At the WC level, intermetallic MgZrPd2 (#225) shows a conventional cell volume (Z = 4) of 273.9 Å³.
According to DFT-r2SCAN, cubic BaZrO3 has a conventional cell volume of 74.60 Å³ and a number of atoms in the cell of 5.